DFT results

PET-MAD-S 1.6 (machine-learned potential) predicts that monoclinic C3 Pb3 Si2 [Pm] has a unit cell volume (8 atoms) of 173.9 Å³. r2SCAN meta-GGA gives delafossite-type CuTaN2 a conventional cell volume (hexagonal axes) of 148.4 Å³, a number of atoms in the cell of 12 and a volume per atom of 12.37 Å³. DFT (PBEsol) gives Rh3As2 [P-4m2] a cell volume V of 75.82 Å³, a number of atoms in the cell of 5 and a volume per atom of 15.16 Å³. r2SCAN meta-GGA gives trigonal I6 Sb2 Sc6 Te1 [P-3m1] a unit cell volume of 475.2 Å³ and a number of formula units Z of 1. DFT (PBEsol) predicts that hexagonal C1 In1 Mg1 Sc1 [P-6m2] has a volume of the conventional unit cell (Z = 2) of 147.1 Å³ and a volume per atom of 18.39 Å³. r2SCAN+D3(BJ) predicts that hexagonal B4 N3 P1 [P-6m2] has a volume of the unit cell of 85.42 Å³ and a number of formula units Z of 1. HSE06 hybrid DFT gives chalcopyrite ZnSnAs2 a unit cell volume of 408.3 Å³, a number of atoms in the cell of 16 and a volume per atom of 25.52 Å³. DFT (PBE) predicts that α-cristobalite GeO2 [P41212] has a cell volume of 181.6 Å³ and a number of formula units Z of 4. r2SCAN meta-GGA predicts that rhombohedral Bi1 Br6 Li2 Rb1 [R-3] has a cell volume (hexagonal axes) of 1059 Å³ and a number of atoms in the cell of 30. DFT (PBEsol) predicts that rhombohedral Co3 Ir3 Ti2 [R-3m] has a volume of the conventional unit cell (hexagonal axes, 24 atoms) of 306.2 Å³ and a volume per atom of 12.76 Å³. r2SCAN meta-GGA gives full-Heusler LiPd2Ge a cell volume V (Z = 4) of 218.9 Å³. r2SCAN+rVV10 gives Sr2CoWO6 [I4/m] (remark: not the ground state) a unit cell volume (20 atoms) of 244.4 Å³.